HfMoN2 (space group P-6m2)
functional: r2SCAN+SOC
DOS near E_F (about ±0.4 eV): 0.417 states/eV per atom

Gd2Pd2O7 (space group Fd-3m)
functional: r²SCAN
net magnetic moment μ: 0.00 μB/atom